r2SCAN run on tetragonal VMo₂Rh₉ (space group P4/mmm) finished: resistivity–mean free path product along the worst axis = 9.97 ×10⁻¹⁶ Ω m²
r2SCAN run on tetragonal La₆FeNiIn₂ (space group I4mm) finished: resistivity–mean free path product along the worst axis = 16.1 ×10⁻¹⁶ Ω m²
r2SCAN+rVV10 run on monoclinic Sc₅SnTe₅ (space group C2/m) finished: resistivity–mean free path product along the worst axis = 44.7 ×10⁻¹⁶ Ω m²
r2SCAN run on orthorhombic BaHf₂F₁₁ (space group Ibam) finished: resistivity–mean free path product along the worst axis = 228 ×10⁻¹⁶ Ω m², spin polarization of the current = -100 %
r2SCAN run on tetragonal Sr₃MgZn₂ (space group P4/mmm) finished: resistivity–mean free path product along the worst axis = 19.1 ×10⁻¹⁶ Ω m²
r2SCAN run on tetragonal TiNbIn₂ (space group P4/mmm) finished: resistivity–mean free path product along the worst axis = 21.4 ×10⁻¹⁶ Ω m²
r2SCAN run on CoNi2Pt (space group Cm) finished: resistivity–mean free path product along the worst axis = 10.7 ×10⁻¹⁶ Ω m², spin polarization of the current = 50 %
r2SCAN run on tetragonal Zr₆MnCu (space group I4/mmm) finished: resistivity–mean free path product along the worst axis = 19.2 ×10⁻¹⁶ Ω m², spin polarization of the current = -1 %
r2SCAN run on rhombohedral Sc₄Pd₂CuZn (space group R3̄m) finished: resistivity–mean free path product along the worst axis = 12.3 ×10⁻¹⁶ Ω m²
r2SCAN run on monoclinic Ca₂Al₅ (space group C2/m) finished: resistivity–mean free path product along the worst axis = 30.1 ×10⁻¹⁶ Ω m²
r2SCAN run on rhombohedral Y₈CP₃Se₄ (space group R3̄m) finished: resistivity–mean free path product along the worst axis = 29.9 ×10⁻¹⁶ Ω m²
r2SCAN run on La3Ru (space group Pnma) finished: resistivity–mean free path product along the worst axis = 37.1 ×10⁻¹⁶ Ω m²
r2SCAN run on PtCuGa2 (space group P-1) finished: resistivity–mean free path product along the worst axis = 14.9 ×10⁻¹⁶ Ω m²
r2SCAN+rVV10 run on NbRhTe4 (space group Pmn21) finished: resistivity–mean free path product along the worst axis = 243 ×10⁻¹⁶ Ω m²
r2SCAN run on NdPt2Ge2 (space group P4/nmm) finished: resistivity–mean free path product along the worst axis = 37.9 ×10⁻¹⁶ Ω m²
r2SCAN run on orthorhombic NiPd₅Al₆ (space group Immm) finished: resistivity–mean free path product along the worst axis = 10.5 ×10⁻¹⁶ Ω m²
r2SCAN run on trigonal TaCr₃Ga₂C₂ (space group P3m1) finished: resistivity–mean free path product along the worst axis = 199 ×10⁻¹⁶ Ω m², spin polarization of the current = -10 %
r2SCAN run on Y6BiP2S3 (space group C2/m) finished: resistivity–mean free path product along the worst axis = 38.8 ×10⁻¹⁶ Ω m²
r2SCAN run on tetragonal Y₄Rh₃Ag (space group P4/mmm) finished: resistivity–mean free path product along the worst axis = 18.6 ×10⁻¹⁶ Ω m²
r2SCAN run on Ni2AuZn8 (space group C2/m) finished: resistivity–mean free path product along the worst axis = 13.6 ×10⁻¹⁶ Ω m²
r2SCAN run on trigonal CaScAu₂Ga₂ (space group P3̄m1) finished: resistivity–mean free path product along the worst axis = 16.8 ×10⁻¹⁶ Ω m²
r2SCAN run on tetragonal KNb₄O₆ (space group P4/mmm) finished: resistivity–mean free path product along the worst axis = 20.2 ×10⁻¹⁶ Ω m²
r2SCAN run on orthorhombic La₂Al₃Si (space group Pmm2) finished: resistivity–mean free path product along the worst axis = 32.1 ×10⁻¹⁶ Ω m²
r2SCAN run on monoclinic Sc₄V₂In₃N₃ (space group C2/c) finished: resistivity–mean free path product along the worst axis = 877 ×10⁻¹⁶ Ω m²
r2SCAN run on Zr2NiZn (space group P4/mmm) finished: resistivity–mean free path product along the worst axis = 34.3 ×10⁻¹⁶ Ω m²
r2SCAN run on hexagonal YNi₃Al₂ (space group P6/mmm) finished: resistivity–mean free path product along the worst axis = 45.3 ×10⁻¹⁶ Ω m²
r2SCAN run on PdAg2Ga8 (space group C2/m) finished: resistivity–mean free path product along the worst axis = 18.0 ×10⁻¹⁶ Ω m²
r2SCAN run on orthorhombic NbAs (space group Cmcm) finished: resistivity–mean free path product along the worst axis = 21.3 ×10⁻¹⁶ Ω m²
r2SCAN run on TiRu4Si3 (space group Pmmm) finished: resistivity–mean free path product along the worst axis = 71.3 ×10⁻¹⁶ Ω m²
r2SCAN run on tetragonal RuZnGe₄ (space group I4/mcm) finished: resistivity–mean free path product along the worst axis = 102 ×10⁻¹⁶ Ω m²
r2SCAN run on orthorhombic Sc₃Cu₂Ga₉ (space group Immm) finished: resistivity–mean free path product along the worst axis = 23.9 ×10⁻¹⁶ Ω m²
r2SCAN run on orthorhombic SrYSi₃ (space group Cmcm) finished: resistivity–mean free path product along the worst axis = 40.1 ×10⁻¹⁶ Ω m²